Computed values

Li2CdPb (space group F-43m) by r2SCAN -> energy above hull 11 meV/atom, cohesive energy 2.06 eV/atom, states at Fermi level 0.11 per eV per atom, unenhanced Sommerfeld coefficient 1.00 mJ/(mol K²), density 6.69 g/cm³, formation energy with spin-orbit coupling -0.307 eV/atom
Ce3Al4Si6 (space group P-3m1) by r2SCAN -> energy above hull 0.0 meV/atom, cohesive energy 4.67 eV/atom, states at Fermi level 0.43 per eV per atom, unenhanced Sommerfeld coefficient 13.1 mJ/(mol K²), density 4.24 g/cm³
Sn$_{4}$ZnIr (space group C2/m) by r2SCAN -> energy above hull 144 meV/atom, cohesive energy 3.63 eV/atom, states at Fermi level 0.42 per eV per atom, unenhanced Sommerfeld coefficient 5.88 mJ/(mol K²), density 9.41 g/cm³, formation energy with spin-orbit coupling -0.012 eV/atom
In$_{16}$Co$_{3}$Zr$_{4}$ (space group P4/mmm) by r2SCAN -> energy above hull 124 meV/atom, cohesive energy 3.40 eV/atom, states at Fermi level 0.44 per eV per atom, unenhanced Sommerfeld coefficient 23.7 mJ/(mol K²), density 8.19 g/cm³